| Crystal | Symmetry | Theory | Result |
|---|---|---|---|
| Ga3Al3N4P2 | P3m1, No. 156 | r2SCAN-L | unit cell volume 162.8 Å³; number of atoms in the cell 12 |
| NaSiO(OH)3 | R3, No. 146 | r2SCAN+rVV10 | unit cell volume (hexagonal axes, Z = 3) 285.9 Å³; volume per atom 10.59 Å³ |